Computed values

Crystal  Theory  Result
MgPd(110)/PbSe(110) stack  r2SCAN+rVV10  shortest distance across 2.62 Å
MgAl2O4(100)/Cs2O(10-14) stack  r2SCAN+rVV10  shortest distance across 1.71 Å
Au(111)/BaTe3(100) stack  r2SCAN+rVV10  shortest distance across 2.66 Å; interface dipole 0.423 eV
Fm-3m Ir(100) on P-6m2 GaSe(0001)  r2SCAN+rVV10  shortest distance across 2.49 Å; interface dipole 1.29 eV
Sb(0001)/MgI2(0001) stack  r2SCAN+rVV10  shortest distance across 4.17 Å; interface dipole 0.292 eV
Ti3O(0001)/Mg3Sb2(10-11) stack, fit 2  r2SCAN+rVV10  shortest distance across 2.76 Å; interface dipole 1.69 eV
VP(10-10)/Hf2N2S(0001) stack  r2SCAN+rVV10  shortest distance across 1.71 Å; interface dipole 0.26 eV
P63/mmc V2GaC(0001) on R-3m Al4C3(0001)  r2SCAN+rVV10  shortest distance across 2.46 Å; interface dipole 2.25 eV